compound; symmetry; method; result
Mg4SnSiO8; F-43m; MACE-MPA-0+D3(BJ) (machine-learned potential); "volume of the conventional unit cell 592.1 Å³; number of formula units Z 4"
LiAg2Ge (lithium silver germanide); Fm-3m; MACE-MPA-0 (machine-learned potential); "volume of the conventional unit cell 264.2 Å³; number of formula units Z 4; volume per atom 16.51 Å³"
BaHf6S8 (barium hafnium sulfide); P-6; DFT-r2SCAN; volume of the conventional unit cell (15 atoms) 298.2 Å³
ScTaMnCo; P4mm; DFT-r2SCAN; "volume of the conventional unit cell 58.41 Å³; number of atoms in the cell 4; volume per atom 14.60 Å³"